First-principles data

| Compound | Symmetry | Method | Volume of the unit cell (72 atoms) [Å³] |
|---|---|---|---|
| triclinic Au2SbSe3 | P1, no. 1 | r2SCAN+rVV10 | 1823 |